Calculations on MgBr2 (magnesium bromide) (space group P-3m1) with HSE06 hybrid DFT yield a volume of the unit cell (3 atoms) of 92.64 Å³. With DFT (PBE), we obtain for rock-salt hafnium nitride (space group Fm-3m) a volume of the unit cell of 94.11 Å³ and a number of formula units Z of 4. With HSE06 hybrid DFT, we obtain for InAl3GaBP6 (space group Cm) a volume of the unit cell (24 atoms) of 471.5 Å³. With r2SCAN meta-GGA, we obtain for Nb8Mo2Co2Pt3 (space group Pm) a volume of the unit cell (30 atoms) of 483.3 Å³. With TPSS, we obtain for Sc2PSe (space group P4/mmm) a volume of the unit cell of 77.89 Å³ and a number of formula units Z of 1. With AM05, we obtain for ScF3 (scandium fluoride) (space group Pm-3m) a volume of the unit cell (Z = 1) of 65.52 Å³ and a volume per atom of 16.38 Å³. With SevenNet-l3i5 (machine-learned potential), we obtain for Ti6NbMoC4 (space group R3m) a volume of the unit cell (hexagonal axes, Z = 3) of 475.8 Å³. With r2SCAN meta-GGA, we obtain for Cs2Al2ZrMo6O24 (space group P-1) a volume of the unit cell (Z = 1) of 583.1 Å³ and a volume per atom of 16.66 Å³. With r2SCAN meta-GGA, we obtain for Pd2Pt3Cu (space group C2/c) a volume of the unit cell of 350.2 Å³ and a number of atoms in the cell of 24. With r2SCAN meta-GGA, we obtain for TiN (space group P63/mmc) a volume of the unit cell (Z = 2) of 44.73 Å³. With DFT-LDA, we obtain for TiSSe (space group P63mc) a volume of the unit cell (6 atoms) of 114.9 Å³. With DFT (PBE), we obtain for BaLa3PS4 (space group Cmc21) a volume of the unit cell of 1056 Å³ and a number of formula units Z of 4. With r2SCAN meta-GGA, we obtain for Be2Zn4Se4STe (space group P1) a volume of the unit cell of 254.3 Å³, a number of atoms in the cell of 12 and a volume per atom of 21.19 Å³. Calculations on Ag2Te2S (space group C2/m) with HSE06 hybrid DFT yield a volume of the unit cell of 551.7 Å³ and a number of atoms in the cell of 20. With PET-OMat-S+D3(BJ) (machine-learned potential), we obtain for Li8SnO6 (octalithium stannate) (space group R-3) a volume of the unit cell (hexagonal axes, 45 atoms) of 386.1 Å³. With DFT (PBEsol), we obtain for In2GaP2Sb (space group P1) a volume of the unit cell of 157.1 Å³ and a number of atoms in the cell of 6.